Calculated properties

| Compound | Symmetry | Method | Result |
|---|---|---|---|
| Hf2SbSe2 | R-3m | r2SCAN+rVV10 | interband ε_2 at 3 eV 9.5; interband ε_2 at 5 eV 9.7 |
| CuIn2PS2 | I-4m2 | a calculation of effective masses (r2SCAN on HSE06's structure, without spin-orbit coupling) | m*_DOS,e 0.08 m0; m*_DOS,h 1.94 m0; mean hole effective mass m_h* 1.05 m0; minimum energy separation to the next conduction band for states near the CBM 1.76 eV; electron effective mass in the lightest direction 0.08 m0; m*_e along the heaviest axis 0.10 m0 |
| Pd9Ga2Bi | P4/mmm | r²SCAN | interband ε_2 at 3 eV 14; interband ε_2 at 5 eV 5.4 |
| Na2ZnSn3 | Cm | r²SCAN | minimum Zn–Sn interatomic distance 2.70 Å; minimum Na–Sn interatomic distance 3.31 Å |
| GaSnS2 | I4/mcm | r²SCAN | orbital-resolved DOS at E_F for Ga 4s (eV⁻¹ per Ga atom) 0.093; orbital-resolved DOS at E_F for Ga 4p (eV⁻¹ per Ga atom) 0.050; orbital-resolved DOS at E_F for Sn 5s (eV⁻¹ per Sn atom) 0.052; orbital-resolved DOS at E_F for Sn 5p (eV⁻¹ per Sn atom) 0.58; orbital-resolved DOS at E_F for S 3p (eV⁻¹ per S atom) 0.057 |
| C3H6N2O2S | P21/c | r2SCAN with spin–orbit coupling | spin-orbit-induced spin splitting in the valence band 0.00 meV; coefficient α of the SOC-induced valence-band spin splitting 0.00 eV Å; conduction band spin-splitting energy 0.00 meV; conduction-band spin-splitting constant α 0.00 eV Å |
| ordered Ge0.4Si0.6 | R3m | GGA-PBEsol | wavenumber of the lowest-lying optical phonon at the Brillouin zone centre (negative if imaginary) 58.41 cm-1 |
| Sr2Au6Ga | Fm-3m | r²SCAN | lightness (L*) 86; CIELAB a* -4; colour coordinate b* -4; chroma C* 6 |
| alpha-TeO2 | - | r²SCAN | temperature coefficient of the conduction band edge at 300 K (fixed lattice) -0.38 meV/K; conduction band edge shift due to zero-point motion in a fixed cell -183 meV; conduction band edge shift at 300 K (fixed lattice) -255 meV |
| ScIn5Al6O18 | Pmc21 | r²SCAN | E_form -2.71 eV per atom |
| ScPtP | P-6m2 | r²SCAN | wavenumber of the lowest-lying optical phonon at the Brillouin zone centre (negative if imaginary) 53.26 cm-1 |
| LiCuThS3 | Cmcm | r²SCAN | EFG tensor eigenvalue V_zz for Li -0.057 ×10²¹ V/m²; Li-site field-gradient asymmetry parameter 0.18; magnitude of the Li quadrupole coupling constant 0.055 MHz; frequency of the uppermost Li NQR line 0.028 MHz; EFG tensor eigenvalue V_zz for Cu -0.50 ×10²¹ V/m²; Cu-site field-gradient asymmetry parameter 0.48 |
| Sr6YAl(BO3)6 | R-3 | r²SCAN | electron Fröhlich coupling constant 2.76; e⁻ polaron binding energy 163 meV; electron polaron mass 0.92 m0; Fröhlich α (holes) 15.0; average LO phonon energy 57 meV |
| half-Heusler ScRhTe | - | r²SCAN | Fröhlich α (holes) 0.212; polaron binding energy for holes 6.1 meV; polaronic hole mass 0.32 m0; average LO phonon energy 29 meV |
| Ti4ZnC2S | P-6m2 | r²SCAN | lightness (L*) 73; CIELAB a* 2; colour coordinate b* 3; chroma C* 3 |
| Hf6CrAl2 | P-62m | r²SCAN | magnetic moment 0.00 Bohr magnetons per atom |